DFT results

- Cs2KMoF6 (Fm-3m): DFT-PBEsol total magnetic moment 3.0 μB per formula unit
- LiNi3O6 (C2/m): r²SCAN+U (remark: the magnetic order is undecided) total magnetic moment 1.0 μB/formula unit
- CoRh2Au (I-4m2): DFT-PBEsol (remark: another spin order may be lower) total magnetic moment 2.72 μB per formula unit
- ScMg2 (P4/nmm): DFT-r2SCAN (remark: the magnetic order is undecided) net moment per formula unit 0.42 μB
- Mn11IrPd6 (Pmm2): DFT-r2SCAN (remark: the magnetic order is undecided) magnetic moment per formula unit 3.88 μB
- CaNd5In3 (P-62m): DFT-r2SCAN (remark: 4f moments left out) total magnetic moment 1.9 μB per formula unit
- Ac4Mn3AlSi4B12 (C222): DFT-r2SCAN magnetic moment per formula unit 0.00 μB
- KOsCl2F6 (Pmmn): r²SCAN+rVV10 magnetic moment 0.00 μB/formula unit
- Cu3GaTe2I2 (P-4m2): r²SCAN+rVV10 net magnetic moment 0.00 μB/formula unit
- ilmenite-type manganese metastannate: DFT-r2SCAN total magnetic moment per formula unit 0.00 μB
- wolframite-type NiMoO4 (P2/c): HSE12s (remark: not the ground state) net magnetic moment 2.00 μB/formula unit
- K3Mn2O8 (R-3m): DFT-r2SCAN magnetic moment 1.00 μB per formula unit
- MgMn4Ta4Nb4O24 (P1): DFT-HSE06 magnetic moment 0.00 μB/formula unit
- Sc2HfAu6 (I4/mmm): DFT-PBEsol total spin moment 0.00 μB/formula unit
- Mg4Cd11SnTe16 (I-42m): HSEsol net moment 0.00 μB per formula unit
- Mg2Pt3O8 (P6_3mc): DFT-r2SCAN net moment 0.00 μB/formula unit
- Nb8Zn (I4/mmm): DFT-r2SCAN net magnetic moment 0.00 μB/formula unit
- Cr2AsPS8 (Cm): DFT-HSE06 (remark: another spin order may be lower) net magnetic moment 6.0 μB/formula unit
- Ba2YBiO6 (C2/m): DFT-HSE06 total spin moment 0.00 μB/formula unit
- PuCl3 (plutonium trichloride) (R-3): r²SCAN+rVV10 total magnetic moment 0.00 μB/formula unit
- tetragonal strontium molybdate: r²SCAN+U magnetic moment 0.00 μB/formula unit
- Cu6CoNi (P-6m2): rev-vdW-DF2 (remark: another spin order may be lower) net moment 1.58 μB per formula unit
- Cr3B2 (P4/mbm): DFT-r2SCAN total spin moment per formula unit 0.00 μB
- MgCo3B2 (P6/mmm): DFT-PBE net moment 0.00 μB/formula unit